First-principles data

Within DFT-PBEsol, Sc2AsSe (space group R-3m) is found to have a cell volume V (hexagonal axes) of 237.4 Å³ and a number of formula units Z of 3.
Within PET-MAD-S 1.6 (machine-learned potential), Ba3CdF8 (space group Pm-3m) is found to have a cell volume V (12 atoms) of 215.4 Å³ and a volume per atom of 17.95 Å³.
Ti3MoCu2 (space group P4/mmm) was studied in EAM (force field) (remark: doubtful: it relaxed to a cell whose proportions differ from the given one's by over 8%), where its cell volume V equals 92.49 Å³ and its number of atoms in the cell equals 6.
L12 TiZn3 was studied in DFT (LDA), where its cell volume V equals 54.94 Å³, its number of atoms in the cell equals 4 and its volume per atom equals 13.73 Å³.
Cd4STe3 (space group P-43m) was studied in r2SCAN+D3(BJ), where its cell volume V (8 atoms) equals 254.1 Å³.
Ba2HgAsSb (space group P21/m) was studied in DFT-PBEsol, where its cell volume V equals 352.6 Å³ and its number of formula units Z equals 2.
Cu3PaSe4 (space group P-43m) was studied in DFT-HSE06, where its cell volume V (Z = 1) equals 213.8 Å³.
YSc2O3 (space group P-3m1) was studied in DFT-r2SCAN, where its cell volume V equals 72.20 Å³ and its number of formula units Z equals 1.
LaOBr (space group P4/nmm) was studied in BLYP (remark: it relaxed far from the starting structure), where its cell volume V equals 228.9 Å³, its number of atoms in the cell equals 6 and its volume per atom equals 38.15 Å³.
Within DFT-r2SCAN, Sc6P2O (space group P2_1/c) is found to have a cell volume V of 322.7 Å³ and a number of formula units Z of 2.
Within DFT-r2SCAN, RuRh2Pd (space group P4/mmm) is found to have a cell volume V of 55.83 Å³ and a number of formula units Z of 1.
Within DFT-r2SCAN, Cd2Pt2O7 (space group Fd-3m) is found to have a cell volume V (88 atoms) of 1035 Å³.
Within DFT-r2SCAN, Zr6C2NSe3 (space group C2/m) is found to have a cell volume V (Z = 2) of 396.0 Å³.
Within PET-OMAD-S (machine-learned potential), rutile TiO2 (space group P42/mnm) is found to have a cell volume V (6 atoms) of 61.90 Å³.
Y6SbS4 (space group Cmcm) was studied in DFT-r2SCAN, where its cell volume V equals 1027 Å³ and its number of atoms in the cell equals 44.
Within DFT-PBE, α-Mg is found to have a cell volume V of 45.90 Å³ and a number of atoms in the cell of 2.